Calculations on tetragonal LuTaRu₄Sn₂ (No. 123) with HSE06 yield a HSE06 bulk modulus of 215 GPa, a G_HSE06 of 129 GPa and an elastic modulus E at the HSE06 level of 321 GPa.
With HSE06, we obtain for LiAgO (I4/mmm) a HSE06 bulk modulus of 68.9 GPa, a G_HSE06 of 25 GPa and an elastic modulus E at the HSE06 level of 67 GPa.